crystal, space group, case, theory, result
Ti2Ir2AlB2, No. 65, -, r²SCAN, volume per atom 11.7 A^3/atom
CsCaLaTe3, Cmcm, -, r²SCAN, heat of formation -1.67 eV per atom
PdPt2Tl3, Cmmm, -, r2SCAN+rVV10, calculated bandgap energy 0.00 eV
HfSi2, Cmmm, (151) surface, r²SCAN, specific surface energy 1.41 J m⁻²